With DFT (r2SCAN), we obtain for CeAu2Si2 (space group I4/mmm) a cohesive energy Ec of 4.67 eV/atom, a calculated density of 10.25 g/cm^3 and a ΔEf with SOC of -0.656 eV/atom.
Calculations on PrCeLi2O2Te2 (space group P4mm, #99) with DFT (r2SCAN) yield an average volume per atom of 21.2 Å³/atom.
With HSE06 + spin-orbit coupling, we obtain for conduction-band electrons in Ga2InN3 (space group Cc, #9) a Seebeck coefficient at 300 K and a carrier concentration of 1e+18 cm⁻³ of -254 μV/K, a Seebeck coefficient at 300 K and a carrier concentration of 1e+19 cm⁻³ of -94 μV/K and a Seebeck coefficient at 300 K and a carrier concentration of 1e+20 cm⁻³ of -25 μV/K.
Calculations on NbCo2Ge2 (space group I4/mmm, #139) with DFT (r2SCAN) yield an electronic density of states near the Fermi level (within about 0.2 eV) of 0.555 states/eV per atom.
With DFT (r2SCAN), we obtain for Ga2IrCa3 (space group Pnma, #62) a resistivity–mean free path product along the worst axis of 70.9 ×10⁻¹⁶ Ω m².
With DFT (r2SCAN), we obtain for V2Mo4Ga3C3 (space group C2/c) a resistivity–mean free path product along the worst axis of 34.0 ×10⁻¹⁶ Ω m².
With DFT-PBEsol, we obtain for aluminum sulfide (Al2S3) (space group R-3c, #167) a formation energy from the elements of -1.10 eV/atom. Experimentally, Al2S3 (P61) has a formation enthalpy of -172.9 kcal/mol (298 K, combustion microbomb calorimetry).
With DFT (LDA), we obtain for InRhTiMg (space group F-43m, #216) a formation energy from the elements of -0.43 eV/atom.